Simulation summary

| Crystal | Space group | Theory | Result |
|---|---|---|---|
| Cs3AgMg2Cl8 | P-3m1, trigonal | r2SCAN+rVV10 shifted to the HSE06 gap | n(0) 1.64; electronic dielectric constant 2.69; index of refraction at 589 nm 1.66; optical birefringence (λ → ∞) 0.025; birefringence Δn at 589 nm 0.027; Abbe no. 49 |
| C18H14Br4N2O6 | P-1, triclinic | r2SCAN+rVV10 shifted to the HSE06 gap | n(0) 1.85; electronic dielectric constant 3.43; index of refraction at 589 nm 1.91; optical birefringence (λ → ∞) 0.385; birefringence Δn at 589 nm 0.445; Abbe no. 18 |
| AgSeO3 | P-1, triclinic | r2SCAN+rVV10 shifted to the HSE06 gap | n(0) 2.50; electronic dielectric constant 6.23; index of refraction at 589 nm 5.50; optical birefringence (λ → ∞) 1.074; birefringence Δn at 589 nm 5.099; direct absorption onset at α = 1 μm⁻¹ 2.02 eV |
| C4H8CoO7 | P-1 | r2SCAN+U+rVV10 shifted to the HSE06 gap | n(0) 1.66; electronic dielectric constant 2.74; index of refraction at 589 nm 1.69; optical birefringence (λ → ∞) 0.252; birefringence Δn at 589 nm 0.296; Abbe no. 24 |
| K2PaF6 | P42/mnm, tetragonal | r2SCAN shifted to the HSE06 gap | n(0) 1.40; electronic dielectric constant 1.97; index of refraction at 589 nm 1.41; optical birefringence (λ → ∞) 0.015; birefringence Δn at 589 nm 0.015; Abbe no. 63 |
| LiBaGaN2 | C2/m, monoclinic | r2SCAN shifted to the HSE06 gap | n(0) 2.47; electronic dielectric constant 6.09; index of refraction at 589 nm 2.73; optical birefringence (λ → ∞) 0.123; birefringence Δn at 589 nm 0.312; direct absorption onset at α = 1 μm⁻¹ 1.96 eV |
| CsCrSe3 | P-1, triclinic | r2SCAN+rVV10 shifted to the HSE06 gap | n(0) 2.94; electronic dielectric constant 8.63; index of refraction at 589 nm 2.64; optical birefringence (λ → ∞) 0.678; birefringence Δn at 589 nm 0.962; direct absorption onset at α = 1 μm⁻¹ 0.88 eV |
| FrCuF3 | P4/mbm, tetragonal | r2SCAN shifted to the HSE06 gap | n(0) 1.62; electronic dielectric constant 2.62; index of refraction at 589 nm 1.64; optical birefringence (λ → ∞) 0.121; birefringence Δn at 589 nm 0.143; Abbe no. 40 |
| ZrCrRuAl | F-43m | r2SCAN shifted to the HSE06 gap | n(0) 5.12; electronic dielectric constant 26.2; index of refraction at 589 nm 5.54; direct absorption onset at α = 1 μm⁻¹ 0.68 eV; calculated offset of the absorption onset above the band gap 0.01 eV; direct absorption onset at α = 10 μm⁻¹ 1.07 eV |
| BaSmTcN4 | P21/m | r2SCAN shifted to the HSE06 gap | n(0) 2.48; electronic dielectric constant 6.13; index of refraction at 589 nm 2.64; optical birefringence (λ → ∞) 0.141; birefringence Δn at 589 nm 0.163; direct absorption onset at α = 1 μm⁻¹ 3.04 eV |
| NaAc(CN2)2 | I422, tetragonal | r2SCAN shifted to the HSE06 gap | n(0) 1.98; electronic dielectric constant 3.91; index of refraction at 589 nm 2.02; optical birefringence (λ → ∞) 0.301; birefringence Δn at 589 nm 0.331; Abbe no. 30 |
| TlPuGe2Br8 | P-1, triclinic | r2SCAN+rVV10 shifted to the HSE06 gap | n(0) 2.01; electronic dielectric constant 4.05; index of refraction at 589 nm 2.08; optical birefringence (λ → ∞) 0.101; birefringence Δn at 589 nm 0.121; Abbe no. 21 |
| MnCrNbO6 | P42nm, tetragonal | r2SCAN+U shifted to the HSE06 gap | n(0) 2.51; electronic dielectric constant 6.28; index of refraction at 589 nm 2.68; optical birefringence (λ → ∞) 0.151; birefringence Δn at 589 nm 0.156; direct absorption onset at α = 1 μm⁻¹ 2.62 eV |
| Cu2SiSe3 | Cmc21 | r2SCAN shifted to the HSE06 gap | n(0) 2.91; electronic dielectric constant 8.47; index of refraction at 589 nm 3.41; optical birefringence (λ → ∞) 0.143; birefringence Δn at 589 nm 0.322; direct absorption onset at α = 1 μm⁻¹ 1.79 eV |
| Li2AcNpF8 | I-4, tetragonal | r2SCAN shifted to the HSE06 gap | n(0) 1.52; electronic dielectric constant 2.32; index of refraction at 589 nm 1.53; optical birefringence (λ → ∞) 0.024; birefringence Δn at 589 nm 0.026; Abbe no. 76 |
| C11H8N2S | P21, monoclinic | r2SCAN+rVV10 shifted to the HSE06 gap | n(0) 1.90; electronic dielectric constant 3.61; index of refraction at 589 nm 1.98; optical birefringence (λ → ∞) 0.398; birefringence Δn at 589 nm 0.474; Abbe no. 15 |
| C8H14NO7V | P-1 | r2SCAN+rVV10 shifted to the HSE06 gap | n(0) 1.72; electronic dielectric constant 2.94; index of refraction at 589 nm 1.76; optical birefringence (λ → ∞) 0.209; birefringence Δn at 589 nm 0.271; Abbe no. 17 |
| Ca3Fe2O5Cl2 | I4/mmm, tetragonal | r2SCAN+U+rVV10 shifted to the HSE06 gap | n(0) 2.01; electronic dielectric constant 4.03; index of refraction at 589 nm 2.07; optical birefringence (λ → ∞) 0.044; birefringence Δn at 589 nm 0.060; Abbe no. 22 |
| Cs2PoBr4Cl2 | I4/mmm | r2SCAN shifted to the HSE06 gap + spin-orbit coupling | n(0) 2.11; electronic dielectric constant 4.44; index of refraction at 589 nm 2.33; optical birefringence (λ → ∞) 0.157; birefringence Δn at 589 nm 0.283; direct absorption onset at α = 1 μm⁻¹ 2.71 eV |
| C3H9ClN2O2 | P21, monoclinic | r2SCAN+rVV10 shifted to the HSE06 gap | n(0) 1.60; electronic dielectric constant 2.55; index of refraction at 589 nm 1.61; optical birefringence (λ → ∞) 0.067; birefringence Δn at 589 nm 0.071; Abbe no. 57 |
| Zn3InGaO6 | R3m, rhombohedral | r2SCAN shifted to the HSE06 gap | n(0) 1.92; electronic dielectric constant 3.69; index of refraction at 589 nm 1.98; optical birefringence (λ → ∞) 0.003; birefringence Δn at 589 nm 0.005; Abbe no. 17 |
| Cu2ZnO4 | I41/amd, tetragonal | r2SCAN shifted to the HSE06 gap | n(0) 2.46; electronic dielectric constant 6.03; index of refraction at 589 nm 2.74; optical birefringence (λ → ∞) 0.722; birefringence Δn at 589 nm 0.807; direct absorption onset at α = 1 μm⁻¹ 2.47 eV |
| Ba6BiSb2As | P21/c, monoclinic | r2SCAN+rVV10 shifted to the HSE06 gap | n(0) 2.87; electronic dielectric constant 8.22; index of refraction at 589 nm 3.80; optical birefringence (λ → ∞) 0.090; birefringence Δn at 589 nm 0.125; direct absorption onset at α = 1 μm⁻¹ 1.36 eV |
| VF3·2H2O | P21/c, monoclinic | r2SCAN+U+rVV10 shifted to the HSE06 gap | n(0) 1.51; electronic dielectric constant 2.28; index of refraction at 589 nm 1.52; optical birefringence (λ → ∞) 0.048; birefringence Δn at 589 nm 0.048; Abbe no. 65 |
| SrZnIrO5 | C2/c, monoclinic | r2SCAN shifted to the HSE06 gap | n(0) 2.80; electronic dielectric constant 7.85; index of refraction at 589 nm 3.91; optical birefringence (λ → ∞) 0.193; birefringence Δn at 589 nm 0.696; direct absorption onset at α = 1 μm⁻¹ 1.62 eV |
| NaNpVCl6 | P-31c, trigonal | r2SCAN+U+rVV10 shifted to the HSE06 gap | n(0) 1.75; electronic dielectric constant 3.06; index of refraction at 589 nm 1.78; optical birefringence (λ → ∞) 0.062; birefringence Δn at 589 nm 0.071; Abbe no. 39 |
| Cs2ThBr2Cl4 | C2/m | r2SCAN+rVV10 shifted to the HSE06 gap | n(0) 1.75; electronic dielectric constant 3.07; index of refraction at 589 nm 1.78; optical birefringence (λ → ∞) 0.039; birefringence Δn at 589 nm 0.044; Abbe no. 38 |
| In2NpCl4F2 | C2/m | r2SCAN+rVV10 shifted to the HSE06 gap | n(0) 2.01; electronic dielectric constant 4.03; index of refraction at 589 nm 2.10; optical birefringence (λ → ∞) 0.156; birefringence Δn at 589 nm 0.184; direct absorption onset at α = 1 μm⁻¹ 2.78 eV |
| Ca3Sn2O7 | Cmc21, orthorhombic | r2SCAN shifted to the HSE06 gap | n(0) 1.88; electronic dielectric constant 3.52; index of refraction at 589 nm 1.91; optical birefringence (λ → ∞) 0.006; birefringence Δn at 589 nm 0.007; Abbe no. 38 |
| SrGe4O9 | P321, trigonal | r2SCAN shifted to the HSE06 gap | n(0) 1.75; electronic dielectric constant 3.08; index of refraction at 589 nm 1.78; optical birefringence (λ → ∞) 0.004; birefringence Δn at 589 nm 0.005; Abbe no. 52 |
| Mg2TiSnO6 | R3, rhombohedral | r2SCAN shifted to the HSE06 gap | n(0) 1.99; electronic dielectric constant 3.94; index of refraction at 589 nm 2.03; optical birefringence (λ → ∞) 0.042; birefringence Δn at 589 nm 0.045; Abbe no. 30 |
| MoCl5 | P-1 | r2SCAN+U+rVV10 shifted to the HSE06 gap | n(0) 2.39; electronic dielectric constant 5.73; index of refraction at 589 nm 2.72; optical birefringence (λ → ∞) 0.343; birefringence Δn at 589 nm 0.810; direct absorption onset at α = 1 μm⁻¹ 1.41 eV |